| crystal | space group | case | theory | result |
|---|---|---|---|---|
| BaZnGa₂Si(001) surface | Imm2 | Ba termination above Si | DFT (r2SCAN) | workfunction 1.8 eV |
| PuHBr₄ | P1̄ | - | r2SCAN+rVV10 | average Bader charge of Pu 1.92 e; average Bader charge of H 0.29 e; average Bader charge of Br -0.55 e |
| AgInGa₂ | P2₁/m | - | DFT (r2SCAN) | formation energy 0.1 eV per atom |
| Sr2GdIrO6 | P21/c | - | DFT (r2SCAN) | electron occupation of the 5d subshell per gadolinium atom 1.4; E_F-referenced center of mass of the occupied Gd 5d partial DOS -4.04 eV; electron occupation of the 4f subshell per gadolinium atom 7.1; E_F-referenced center of mass of the occupied Gd 4f partial DOS -3.40 eV; electron occupation of the 5d subshell per iridium atom 6.3; E_F-referenced center of mass of the occupied Ir 5d partial DOS -4.67 eV |
| orthorhombic AgInS₂ | - | - | DFT (r2SCAN) | average vibrational frequency of the silver atoms 67 cm⁻¹; average vibrational frequency of the indium atoms 123 cm⁻¹; average vibrational frequency of the sulfur atoms 247 cm⁻¹ |
| Ba₃Ir₄Ge₁₆ | I4/mmm | - | DFT (r2SCAN) | ε_2^inter(0.5 eV) 73; ε_2^inter(0.75 eV) 50; ε_2^inter(1 eV) 33; ε_2^inter(1.25 eV) 26; ε_2^inter(1.5 eV) 18; ε_2^inter(2 eV) 18 |
| GaAlPSb | Pm | point defect Ge_Sb (site 2 of 2), site fraction 1/8 | hybrid DFT (HSE06) | calculated largest energy gap near the Fermi level 0.651 eV; calculated energy separation between the highest filled and lowest empty states 0.000 eV |
| V(110) on Ti2N(111) (anti-rutile structure) | - | - | r2SCAN+rVV10 | ideal work of separation (W_sep) 3.94 J/m^2; work of adhesion (capped at twice the metal surface energy) 3.94 J/m^2; angle of contact 69.7 deg; interfacial distance 1.18 Å |